First-principles data

Compound; Space group; System; Method; Refractive index n at 589 nm (below the direct band gap); Birefringence at 589 nm (if below the direct band gap)
Rb3ReO5; P-1; gap: HSE06, wavelength: 589, thickness: 500; r2SCAN with independent particles and HSE06's gap, at 589 nm; 1.79; 0.094
n = 2 Ruddlesden–Popper Sr3Ti2O7; -; gap: HSE06, wavelength: 589, thickness: 500; r2SCAN with independent particles and HSE06's gap, at 589 nm; 2.18; 0.028